Calculated properties

r2SCAN run on Mg2Ni3Rh (R-3m, rhombohedral) finished: magnetization M = 0.07 μB/atom
r2SCAN run on HfZrFeGe2 (C2/m, monoclinic) finished: magnetization M = 0.00 μB/atom
HSE06 run on Li2ScMgSnSb (P3m1, trigonal) finished: magnetization M = 0.00 μB/atom
r2SCAN+rVV10 run on CsAgTe (C2/m, monoclinic) finished: magnetization M = 0.00 μB/atom
PBEsol run on VPtGa (Cmcm, orthorhombic), [010] axis strained uniaxially by -4.5% finished: magnetization M = 0.00 μB/atom
HSEsol run on skutterudite CeRu4P12 (remark: in its own antiferromagnetic order) finished: magnetization M = 0.00 μB/atom
r2SCAN run on ilmenite-type LiNbO3 (R-3) finished: magnetization M = 0.00 μB/atom
r2SCAN run on Nd3Si6N11 (P4bm, tetragonal) (remark: 4f moments left out) finished: magnetization M = 0.00 μB/atom
r2SCAN+rVV10 run on SrAg2BiSb (P4/nmm, tetragonal) finished: magnetization M = 0.00 μB/atom
BLYP run on CuHg(SeO3)2 (P21/c) (remark: it relaxed far from the starting structure; in its own antiferromagnetic order) finished: magnetization M = 0.00 μB/atom
r2SCAN+U run on LiVO(PO4)·2H2O (Cmce, orthorhombic) finished: magnetization M = 0.07 μB/atom
r2SCAN run on K2AmF6 (Immm, orthorhombic) finished: magnetization M = 0.00 μB/atom
r2SCAN+rVV10 run on Cs3CePa3Se8 (R-3m, rhombohedral) finished: magnetization M = 0.40 μB/atom
r2SCAN+rVV10 run on RhZn3As3 (Pca2_1, orthorhombic) finished: magnetization M = 0.00 μB/atom
r2SCAN run on Y2Sc3Ga4 (P2_1/c, monoclinic) finished: magnetization M = 0.00 μB/atom
r2SCAN+U run on LiMnTiF6 (P321) finished: magnetization M = 0.44 μB/atom
r2SCAN run on Fe2CoB2 (Immm), at 10 GPa finished: magnetization M = 1.01 μB/atom
r2SCAN+U run on MgFe2(PO4)2 (C2/c, monoclinic) finished: magnetization M = 0.31 μB/atom
r2SCAN+rVV10 run on In6S7 (P21/m) finished: magnetization M = 0.00 μB/atom
PBEsol run on LaVO3 (lanthanum vanadium trioxide), (100)-oriented film, with a thickness of about 8 Å (remark: not the ground state) finished: magnetization M = 0.40 μB/atom
r2SCAN run on Ni3SnGe (P-6m2, hexagonal) finished: magnetization M = 0.00 μB/atom
HSE06 run on InSnCrF6 (P3), sheet, 2 layers finished: magnetization M = 0.33 μB/atom
r2SCAN run on LaZnAl (P6_3mc, hexagonal) finished: magnetization M = 0.00 μB/atom
r2SCAN run on MgSc(CN2)N (P21/m) finished: magnetization M = 0.00 μB/atom
HSE06+D3(BJ) run on orthorhombic copper metagermanate, +1% equibiaxial strain in (001) (remark: not the ground state) finished: magnetization M = 0.20 μB/atom
r2SCAN run on Ti2Ge (Pnma, orthorhombic) (remark: the magnetic order is undecided) finished: magnetization M = 0.00 μB/atom
r2SCAN run on Hf5CoRh4 (P4/mmm, tetragonal) finished: magnetization M = 0.00 μB/atom
r2SCAN+rVV10 run on MnAt2 (P-3m1, trigonal) finished: magnetization M = 0.00 μB/atom
r2SCAN run on K2PbNpO6 (Fm-3m, cubic) finished: magnetization M = 0.00 μB/atom
r2SCAN+U run on CsNp3O9 (P-1, triclinic) finished: magnetization M = 0.00 μB/atom
r2SCAN run on Li6PaO6 (R-3m, rhombohedral) finished: magnetization M = 0.08 μB/atom
HSE12s run on FeGa2S4 (iron thiogallate) (P-42m, tetragonal), with the lattice vectors of FeGa2Se4 finished: magnetization M = 0.57 μB/atom